Computed values

According to DFT (r2SCAN), the (100) surface of Li2Ag6Al (P42/mnm) has a surface energy of 0.94 J/m².
According to DFT (r2SCAN), a MoPt$_{3}$Ni$_{3}$(0001) slab (P6$_{3}$/m) (film 6.4 angstroms in thickness) has a surface energy of 1.91 J/m².
At the DFT (r2SCAN) level, the (10-10) surface of BiPtTeO6 (P-31c) (ending in Te (out of PtTe) over half a plane of O, half a plane of O, Pt (out of PtTe) and Bi2O4) shows a surface energy of 0.43 J/m².
At the hybrid DFT (HSE06) level, a WNi$_{3}$Zn$_{2}$(101) slab (P4/mmm) (film 5.1 angstroms in thickness) (remark: doubtful: it includes the strain energy of another functional's geometry) shows a surface energy of 2.24 J/m².
According to DFT (r2SCAN), a TiCo$_{2}$Al$_{2}$(11$\bar{2}$0) slab (R3m) (film 5.5 angstroms in thickness) (remark: doubtful: it includes the strain energy of another functional's geometry) has a surface energy of 1.64 J/m².
At the DFT (r2SCAN) level, the (121) surface of CdGa2SnN4 (I-4) shows a surface energy of 1.84 J/m².
At the r2SCAN+rVV10 level, a Cd$_{4}$TlBiAs$_{4}$(11$\bar{2}$) slab (P2/m) shows a surface energy of 0.53 J/m².
At the DFT (r2SCAN) level, a L11 PtCu(01$\bar{1}$2) slab (top layer PtCu, then PtCu) shows a surface energy of 1.71 J/m².
At the DFT (r2SCAN) level, a Rh$_{5}$Ge$_{3}$(100) slab (Pbam) (top layer 2 Rh, then Ge) shows a surface energy of 1.58 J/m².
At the DFT (r2SCAN) level, a TaMn$_{2}$Fe$_{6}$(21$\bar{3}$1) slab (R$\bar{3}$) shows a surface energy of 2.37 J/m².
At the TM level, an In$_{2}$S$_{2}$Se(001) slab (C2/c) (film 14.9 angstroms in thickness) (remark: doubtful: it includes the strain energy of another functional's geometry) shows a surface energy of 0.19 J/m².
According to DFT (r2SCAN), a NbFeSb(100) slab (F$\bar{4}$3m) (non-spin-polarized) has a surface energy of 2.41 J/m².